{"compound": "LiCuTe", "space_group": "F-43m", "system": "temperature: 300, mass of: Li, mass: 9.6", "method": "Boltzmann equation in r2SCAN, with Li's mass set to 9.6", "orientation-averaged phonon thermal conductivity at 300 K from the Boltzmann transport equation using r²SCAN and a modified mass for one element [W/m·K]": 4.43, "lattice thermal conductivity along the most conductive direction at 300 K (BTE, r2SCAN, atomic mass of one element changed) [W/m·K]": 4.43, "κ_lat along the lowest-conductivity axis (T = 300 K, BTE, r²SCAN, mass of one atomic species changed) [W/m·K]": 4.43, "κ_lat anisotropy ratio (max/min) at 300 K from the r2SCAN phonon BTE with mass substitution on a single element": 1.00, "direction-averaged κL at 300 K without isotope scattering (r2SCAN phonon BTE, modified atomic mass for one element) [W/m·K]": 4.50, "r²SCAN BTE mode-averaged phonon linewidth normalized by frequency at 300 K with mass substitution on one element [%]": 2.37}
{"compound": "Ca₂SnO₄", "space_group": "Pbam", "system": "temperature: 300, grain: 20, mass of: Sn, mass: 195.1", "method": "Boltzmann equation in r2SCAN, with Sn's mass set to 195.1", "orientation-averaged phonon thermal conductivity at 300 K from the Boltzmann transport equation using r²SCAN and a modified mass for one element [W/m·K]": 10.89, "lattice thermal conductivity along the most conductive direction at 300 K (BTE, r2SCAN, atomic mass of one element changed) [W/m·K]": 16.86, "κ_lat along the lowest-conductivity axis (T = 300 K, BTE, r²SCAN, mass of one atomic species changed) [W/m·K]": 7.79, "κ_lat anisotropy ratio (max/min) at 300 K from the r2SCAN phonon BTE with mass substitution on a single element": 2.16, "direction-averaged κL at 300 K without isotope scattering (r2SCAN phonon BTE, modified atomic mass for one element) [W/m·K]": 11.15, "r²SCAN BTE mode-averaged phonon linewidth normalized by frequency at 300 K with mass substitution on one element [%]": 1.45}